DFT results

Ac2 I1 N1 O1 in I-4m2; r2SCAN+rVV10; unit-cell volume (Z = 2): 263.5 Å³
Ag2 Ge1 Mg1 Se4 in Fmm2; r²SCAN; unit-cell volume (32 atoms): 826.8 Å³
Ge1 O4 Pt1 in Cmmm; MACE-MPA-0 (machine-learned potential); unit-cell volume: 128.1 Å³; number of formula units Z: 2
BaCoZnAs2 in I-4m2; GGA-PBEsol; unit-cell volume (Z = 2): 201.1 Å³
trivanadium tetrasulfide (V3S4) in C2/m; GGA-PBEsol; unit-cell volume: 205.1 Å³; number of atoms in the cell: 14
vacancy-ordered double perovskite rubidium hexachlorotitanate(IV); GGA-PBEsol; unit-cell volume: 966.3 Å³; number of atoms in the cell: 36
Mg2PdO4 in Cmmm; GGA-PBEsol; unit-cell volume: 151.4 Å³; number of formula units Z: 2
Ag3 As2 Ca3 P1 in P-6; LDA; unit-cell volume (Z = 1): 176.0 Å³
Al1 As1 Ga3 N3 in Cm; GGA-PBE; unit-cell volume (16 atoms): 226.1 Å³
Ba2 O6 Ta1 Ti1 in Fm-3m; r²SCAN; unit-cell volume: 532.0 Å³; number of atoms in the cell: 40
C1 Si7 in Pmm2; GGA-PBEsol; unit-cell volume (Z = 1): 137.1 Å³
AlN in F-43m; RPBE; unit-cell volume (Z = 4): 86.09 Å³
LaBiAl2O6 in R32; GGA-PBEsol; unit-cell volume (hexagonal axes): 325.0 Å³; number of atoms in the cell: 30
Ni1 Pd2 Pt5 in I4/mmm; r²SCAN; unit-cell volume (Z = 2): 235.7 Å³
Se1 Zr1 in P4/nmm; vdW-DF3-opt1; unit-cell volume: 79.38 Å³; number of formula units Z: 2
Hg3 Mg3 Se5 Te1 in P3m1; TM; unit-cell volume (12 atoms): 341.9 Å³
Ga24 In7 N32 Si1 in P-43m; r2SCANh; unit-cell volume: 775.0 Å³; number of formula units Z: 1
Ag1 Hf1 Zn2 in Fm-3m; N12; unit-cell volume (16 atoms): 260.5 Å³
FeAlNbO6 in P1; r2SCAN+U; unit-cell volume: 98.91 Å³; number of formula units Z: 1
In2 La3 Sc1 in Cmmm; r²SCAN; unit-cell volume (12 atoms): 368.9 Å³
Ag1 Ga2 Sc1 in P4/mmm; optB86b-vdW; unit-cell volume: 69.74 Å³; number of formula units Z: 1
diniobium pentoxide (Nb2O5) in Pbam; MACE-MPA-0 (machine-learned potential); unit-cell volume: 248.1 Å³; number of atoms in the cell: 14
CuAu-ordered AlGaN2; PET-OMAD-S (machine-learned potential); unit-cell volume: 43.72 Å³; number of formula units Z: 1
Li2MgSiSe4 in Pmn21; r²SCAN; unit-cell volume: 377.4 Å³; number of formula units Z: 2